DFT results

At the GGA-PBEsol level, CaNi4GeP2 [P4/mmm] shows a V/N of 13.5 Å3/atom. At the r2SCAN meta-GGA level, T′-Pr2CuO4 [I4/mmm] (at 600 K) shows an a-axis lattice thermal conductivity of a single 100 nm grain of 3.7 W/(m·K), a lattice contribution to the thermal conductivity along b within one grain of size 100 nm of 3.7 W/(m·K) and a lattice contribution to the thermal conductivity along c within one grain of size 100 nm of 1.8 W/(m·K). According to mBEEF, RuCoNi2Si8 [P4/mmm] has a mean density of states in a window of roughly ±0.4 eV centred on E_F of 0.294 states/eV per atom. According to HSE06 hybrid DFT, the (010) surface of NiC6N2H4Br2 [Pmc21] (ending in H (out of HBr) over C (out of 3 C), H, H, 2 C (out of 3 C), Br (out of HBr) and CN, from the bulk band edges) has a CBM depth below vacuum of 2.39 eV. At the r2SCAN meta-GGA level, LaMgCoAl₂ [P4/mmm] shows a La 5d contribution to N(E_F) in states per eV per La atom of 0.33, a La 4f contribution to N(E_F) in states per eV per La atom of 0.045, a Co 3d contribution to N(E_F) in states per eV per Co atom of 0.23 and an Al 3p contribution to N(E_F) in states per eV per Al atom of 0.11. At the optB88-vdW level, C₄Cl₃CoO₄Ge [R3] (external pressure of 0.5 GPa) (remark: doubtful) shows a hole eff. mass (directional harmonic avg.) of 6.546 mₑ. At the r2SCAN meta-GGA level, RuOsP₄ [P2/m] shows an energy separation between the two highest valence bands of 0.11 eV. According to r2SCAN+U, V₄O₉ [Pnma] has a K/μ of 2.51, a longitudinal speed of sound of 6.83 km/s, a v_t of 3.49 km/s, an average speed of sound of 3.91 km/s, a θ_D of 513 K and a minimum lattice thermal conductivity of 1.5 W/(m·K). At the r2SCAN+rVV10 with HSE06 band edges level, interstitial Cd in Cd3BeTe4 [P-43m] shows an unpaired electron count at charge +2 of 0.00, an unpaired electron count at charge +1 of 1 and an unpaired electron count at charge 0 of 0.00. According to r2SCAN+U+rVV10, BiCuNi₂O₆ [R3] has a largest local moment of 1.66 Bohr magnetons, a spontaneous magnetization of 0.22 T and an energy of the lowest non-ferromagnetic order relative to the ferromagnetic state of -94 meV per magnetic atom. At the r2SCAN meta-GGA level, Sc2MoO6 [P42/mnm] (remark: without LO-TO splitting) shows a maximum zone-center phonon frequency (no LO-TO splitting) of 831 cm-1. At the PET-MAD-S 1.6 (machine-learned potential) level, Be₂Ge₂P₃Sb [C2] shows a Hill-averaged shear modulus G_H of 52.88 GPa, a Young's modulus (Voigt–Reuss–Hill average) of 128.6 GPa, a ν (Hill average) of 0.216, a v_L (polycrystal) of 5.993 km/s, a speed of sound (shear waves, polycrystal) of 3.605 km/s and an elastic-constant Debye temperature T_D of 442.7 K.